First-principles data

trigonal HfS₂(0001) with a L12 ScRh₃(111) overlayer
functional: r2SCAN+rVV10
shortest distance across: 2.29 Å
interface dipole: -0.91 eV

cubic GaSb(100) with a cubic TiN(100) overlayer
functional: r2SCAN+rVV10
shortest distance across: 2.02 Å
interface dipole: -1.52 eV

Im-3m Fe(110) on Fd-3m MgAl2O4(110)
functional: r2SCAN+rVV10
shortest distance across: 1.99 Å
interface dipole: 1.28 eV

zinc-blende AlSb(100) with an antifluorite Ir₂P(100) overlayer
functional: r2SCAN+rVV10
shortest distance across: 2.40 Å
interface dipole: 0.59 eV

I4/mmm MoSi2(001) on P-3m1 HfSe2(0001)
functional: r2SCAN+rVV10
shortest distance across: 2.56 Å
interface dipole: -0.44 eV

trigonal CaMg₂N₂(0001) with a cubic HfN(100) overlayer
functional: r2SCAN+rVV10
shortest distance across: 2.14 Å
interface dipole: 1.51 eV

spinel MgIn₂S₄(100) with a monoclinic Y₂MoO₆(100) overlayer
functional: r2SCAN+rVV10
shortest distance across: 1.96 Å

hexagonal SrTa₄O₁₁(11-22) with an orthorhombic HfSi(001) overlayer
functional: r2SCAN+rVV10
shortest distance across: 1.99 Å
interface dipole: -0.18 eV

rhombohedral Bi₂Te₃(0001) with a hexagonal Ti₅Si₃(0001) overlayer
functional: r2SCAN+rVV10
shortest distance across: 2.61 Å

hexagonal CdSe(11-20) with an orthorhombic Co₂Si(100) overlayer
functional: r2SCAN+rVV10
shortest distance across: 2.33 Å
interface dipole: -0.48 eV

hexagonal CdSe(11-20) with a cubic ThN(100) overlayer
functional: r2SCAN+rVV10
shortest distance across: 3.05 Å
interface dipole: -2.56 eV

P3221 SiO2(10-10) on C2/m AlNbO4(20-1)
functional: r2SCAN+rVV10
shortest distance across: 1.64 Å

orthorhombic Zn₂SnO₄(001) [spinel (100)] with a fcc Pt(100) overlayer
functional: r2SCAN+rVV10
shortest distance across: 2.12 Å

perovskite GdScO₃(110) with a cubic TaIr₃(111) overlayer, coincidence cell 2
functional: r2SCAN+rVV10
shortest distance across: 1.95 Å
interface dipole: 2.89 eV

P63/mmc AuSn(10-11) on I41md NbP(001)
functional: r2SCAN+rVV10
shortest distance across: 2.83 Å

P63/mmc Os(10-11) on Pmc21 ScAlN2(110) [wurtzite (10-10)]
functional: r2SCAN+rVV10
shortest distance across: 2.00 Å
interface dipole: 2.27 eV

cuprite Cu₂O(110) with a half-Heusler TaRuSb(110) overlayer
functional: r2SCAN+rVV10
shortest distance across: 2.03 Å

orthorhombic SrZrO₃(101) with a cubic Ir(100) overlayer, coincidence cell 2
functional: r2SCAN+rVV10
shortest distance across: 2.06 Å
interface dipole: 1.84 eV

Pm-3m FeRh(110) on Fddd Sc2Te3(001)
functional: r2SCAN+rVV10
shortest distance across: 2.62 Å
interface dipole: 0.40 eV

rock-salt NaI(100) with a trigonal TiSe₂(0001) overlayer
functional: r2SCAN+rVV10
shortest distance across: 3.70 Å
interface dipole: 0.137 eV

tetragonal AgGaS₂(101) with a cubic CoSi(110) overlayer
functional: r2SCAN+rVV10
shortest distance across: 2.15 Å
interface dipole: 0.34 eV

tetragonal Ba₂SnO₄(001) with a hexagonal Tb(10-10) overlayer
functional: r2SCAN+rVV10
shortest distance across: 2.16 Å
interface dipole: 2.82 eV

hexagonal BeO(11-20) with a cubic AuZn(110) overlayer
functional: r2SCAN+rVV10
shortest distance across: 2.63 Å
interface dipole: 0.66 eV

hexagonal AlN(10-10) with a fcc Au(111) overlayer
functional: r2SCAN+rVV10
shortest distance across: 2.17 Å
interface dipole: 0.788 eV